Simulation summary

DFT-r2SCAN predicts that the (001) surface plane of Ag$_{3}$Ga$_{4}$InLa$_{2}$ [P-4m2] (terminated by Ag over 2 Ga and, on the other side, terminated by La over Ga) has an averaged surface energy E$_{surf}$ of 1.22 J/m^2 and a tensile surface stress averaged over both faces and all in-plane directions of 1.2 N/m. DFT-r2SCAN predicts that the (001) surface plane of CoLaMg$_{4}$ [Pmma] (terminated by Mg over 2 Mg and, on the other side, terminated by Co over 2 Mg) has an averaged surface energy E$_{surf}$ of 0.86 J/m^2 and a tensile surface stress averaged over both faces and all in-plane directions of 0.3 N/m.